Q: What does r2SCAN+U+rVV10 give for O1-cobalt(IV) oxide?
A: The shear modulus is 43.9 GPa, the Young's modulus is 111 GPa, the Poisson ratio is 0.26, the density is 5.11 g/cm³, the hydrostatic bulk modulus is 43.6 GPa and the universal anisotropy index is 12.

Q: What does DFT (r2SCAN) give for Pt4AgZn5 [#123]?
A: The shear modulus is 60.8 GPa, the Young's modulus is 162 GPa, the Poisson ratio is 0.34, the density is 13.9 g/cm³, the hydrostatic bulk modulus is 164 GPa and the universal anisotropy index is 0.72.

Q: What does r2SCAN+rVV10 give for Ba2CaAs2 [#72]?
A: The shear modulus is 15 GPa and the Young's modulus is 40 GPa.

Task: estimate the r2SCAN+rVV10 result for AuSeO3 [#2].
Answer: shear modulus 15 GPa and Young's modulus 39 GPa

Q: What does DFT (r2SCAN) give for AgTaO2(SeO3) [Pbcm]?
A: The shear modulus is 37.3 GPa, the Young's modulus is 97.7 GPa, the Poisson ratio is 0.31, the density is 6.49 g/cm³, the hydrostatic bulk modulus is 82.1 GPa and the universal anisotropy index is 1.4.

Task: estimate the DFT (r2SCAN) result for Pt4CuZn3 [I4/mmm].
Answer: shear modulus 66.0 GPa, Young's modulus 178 GPa, Poisson ratio 0.35, density 15.5 g/cm³, hydrostatic bulk modulus 199 GPa and universal anisotropy index 1.4

Q: What does DFT (r2SCAN) give for Fe7B3 [#186]?
A: The shear modulus is 96.0 GPa, the Young's modulus is 251 GPa, the Poisson ratio is 0.30, the density is 7.35 g/cm³, the hydrostatic bulk modulus is 213 GPa and the universal anisotropy index is 0.05.

Q: What does r2SCAN+U give for LiGeVO4 [#74]?
A: The shear modulus is 82 GPa and the Young's modulus is 212 GPa.

Task: estimate the DFT (r2SCAN) result for LuYO3 [#194].
Answer: shear modulus 67 GPa and Young's modulus 176 GPa

Experiment gives SnBr4 (P21/c) a density of 3.7 g/cm³ (298 K).
Task: estimate the r2SCAN+rVV10 result for tetrabromostannane [#14].
Answer: shear modulus 5.4 GPa, Young's modulus 13.2 GPa, Poisson ratio 0.23, density 4.11 g/cm³, hydrostatic bulk modulus 8.3 GPa and universal anisotropy index 0.09

Q: What does DFT (r2SCAN) give for Ti3VGa2C2 [#156]?
A: The shear modulus is 116 GPa, the Young's modulus is 280 GPa, the Poisson ratio is 0.20, the density is 5.67 g/cm³, the hydrostatic bulk modulus is 158 GPa and the universal anisotropy index is 0.04.

Task: estimate the DFT (r2SCAN) result for HfMo3 [#71].
Answer: shear modulus 84.0 GPa, Young's modulus 223 GPa, Poisson ratio 0.33, density 11.6 g/cm³, hydrostatic bulk modulus 215 GPa and universal anisotropy index 0.41

Experimentally, SrCu2O2 (I41/amd) has a density of 5.51 g/cm³ (single crystal, direct density measurement).
Q: What does DFT (r2SCAN) give for SrCu2O2 [#141]?
A: The shear modulus is 29.4 GPa, the Young's modulus is 78.8 GPa, the Poisson ratio is 0.34, the density is 5.61 g/cm³, the hydrostatic bulk modulus is 75.6 GPa and the universal anisotropy index is 0.72.

Experimentally, FeOF (rutile, P42/mnm) has a density of 4.58 g/cm³ (X-ray density, X-ray cell).
Task: estimate the r2SCAN+U result for iron(III) oxyfluoride [#26].
Answer: shear modulus 64.6 GPa, Young's modulus 169 GPa, Poisson ratio 0.31, density 4.58 g/cm³, hydrostatic bulk modulus 146 GPa and universal anisotropy index 0.99

Task: estimate the r2SCAN+U result for Zn2FeRh3O8 [#166].
Answer: shear modulus 60.1 GPa, Young's modulus 163 GPa, Poisson ratio 0.36, density 6.77 g/cm³, hydrostatic bulk modulus 195 GPa and universal anisotropy index 0.13

Q: What does DFT (r2SCAN) give for PdCuAgAu [#99]?
A: The shear modulus is 37.2 GPa, the Young's modulus is 103 GPa, the Poisson ratio is 0.38, the density is 12.9 g/cm³, the hydrostatic bulk modulus is 146 GPa and the universal anisotropy index is 2.9.